First-principles data

Fm-3m Al(100) on Pnma Sb2S3(100)
functional: r2SCAN+rVV10
remark: this method failed a lab check: work of separation
W_sep: 0.94 J/m2

Ba2Mg3Al (R-3m)
functional: DFT (PBEsol)
lowest zone-center optical phonon frequency (negative if imaginary): 80.87 cm⁻¹